DFT results

[DFT (r2SCAN)] Al2C3Zr5 (No. 166): resistivity times mean free path along worst axis = 99.2 ×10⁻¹⁶ Ω m²
[DFT (r2SCAN)] Mg4RbTl5 (No. 123): resistivity times mean free path along worst axis = 61.4 ×10⁻¹⁶ Ω m²
[DFT (r2SCAN)] Sr2Pd6SnB (R-3m): resistivity times mean free path along worst axis = 23.9 ×10⁻¹⁶ Ω m²
[DFT (r2SCAN)] Cu2Pt8Sb (No. 12): resistivity times mean free path along worst axis = 16.5 ×10⁻¹⁶ Ω m²
[DFT (r2SCAN)] MgCuAu4Al2 (R-3m): resistivity times mean free path along worst axis = 10.2 ×10⁻¹⁶ Ω m²
[DFT (r2SCAN)] Hf4NbZn5 (P4/mmm): resistivity times mean free path along worst axis = 50.7 ×10⁻¹⁶ Ω m²
[DFT (r2SCAN)] PdPt6Ag (Amm2): resistivity times mean free path along worst axis = 7.95 ×10⁻¹⁶ Ω m²
[DFT (r2SCAN)] Sc2Mg2Ir4B (I4/mmm): resistivity times mean free path along worst axis = 49.7 ×10⁻¹⁶ Ω m²
[DFT (r2SCAN)] Co2InTa2 (No. 127): resistivity times mean free path along worst axis = 58.5 ×10⁻¹⁶ Ω m²
[DFT (r2SCAN)] AsLa2Rh8 (No. 38): resistivity times mean free path along worst axis = 15.4 ×10⁻¹⁶ Ω m²
[DFT (r2SCAN)] SrNi2P4 (I4/mmm): resistivity times mean free path along worst axis = 23.5 ×10⁻¹⁶ Ω m²
[DFT (r2SCAN)] FeNTa3 (No. 63): resistivity times mean free path along worst axis = 26.4 ×10⁻¹⁶ Ω m²
[DFT (r2SCAN)] Ir2Pt2Rh (No. 12): resistivity times mean free path along worst axis = 6.06 ×10⁻¹⁶ Ω m²
[DFT (r2SCAN)] Sc2ZnGa3 (Fmmm): resistivity times mean free path along worst axis = 15.5 ×10⁻¹⁶ Ω m²
[DFT (r2SCAN)] NiRhSb2Ti2 (No. 160): resistivity times mean free path along worst axis = 190 ×10⁻¹⁶ Ω m²
[DFT (r2SCAN)] Ag7Ga2In2 (No. 12): resistivity times mean free path along worst axis = 16.2 ×10⁻¹⁶ Ω m²